Task: estimate the PBE+D3(BJ) result for lithium zinc germanate (space group C2/m).
Answer: unit cell volume (Z = 2) 145.0 Å³ and volume per atom 9.062 Å³

Task: estimate the GGA-PBEsol result for Ge2PbS3 (space group P-3m1).
Answer: unit cell volume 126.5 Å³ and number of atoms in the cell 6

Task: estimate the GGA-PBE result for CuPt-ordered GaAlAs2 (space group R3m).
Answer: unit cell volume (hexagonal axes) 285.5 Å³ and number of formula units Z 3

Task: estimate the PET-OMat-S (machine-learned potential) result for KYSe2 (space group R3m).
Answer: unit cell volume (hexagonal axes) 357.6 Å³ and number of atoms in the cell 12

Q: What does GGA-PBE give for thortveitite-type cadmium pyrovanadate?
A: The unit cell volume (Z = 2) is 322.0 Å³.

Q: What does optPBE-vdW give for Ti6Ga2C (space group Fm-3m)?
A: The unit cell volume (Z = 4) is 553.4 Å³ and the volume per atom is 15.37 Å³.

Q: What does TM give for Fr2K4I4BrCl (space group Cm)?
A: The unit cell volume (24 atoms) is 1049 Å³.

Task: estimate the GGA-PBE result for CaZrBi2 (space group R-3m).
Answer: unit cell volume (hexagonal axes, Z = 3) 361.9 Å³

Task: estimate the rigid-ion Morse (force field) result for Ba2SnGeO6 (space group P4/mmm).
Answer: unit cell volume 130.5 Å³ and number of formula units Z 1

Task: estimate the r²SCAN result for MgRh4Al3 (space group P4/mmm).
Answer: unit cell volume (Z = 1) 107.6 Å³

Q: What does r²SCAN give for VIn2F4 (space group I4/mmm)?
A: The unit cell volume is 240.6 Å³ and the number of atoms in the cell is 14.

Q: What does r²SCAN+U give for SrTi2Nb2O6 (space group P4/mmm)?
A: The unit cell volume is 134.6 Å³ and the number of atoms in the cell is 11.